DFT results

formula	symmetry	theory	remark	magnetic moment [μB per formula unit]
Na2LuS2	P-3m1	r2SCAN+rVV10	-	0.00
LaMn2B2	Fmmm	r²SCAN	another spin order may be lower	3.96
SiB2O5	I-4	r²SCAN	-	0.00
SrSm2S2F4	I4/mmm	r2SCAN+rVV10	4f moments left out	0.00
Rb3YTeO6	R-3c	GGA-PBEsol	-	0.00
RhRuO4	Cmmm	r²SCAN	-	0.00
V3Ni6Al	P21/m	r²SCAN	-	0.00
CrZr30TiO15N33	P1	r²SCAN	the magnetic order is undecided	1.00
Ti2RuO	P63/mmc	r²SCAN	-	0.00
HfMoN2	R-3m	r²SCAN	-	0.00
Sr4Ca2Pb2NF	I4/mmm	r²SCAN	-	0.00
EuGaSiH	P3m1	r²SCAN	the magnetic order is undecided	6.98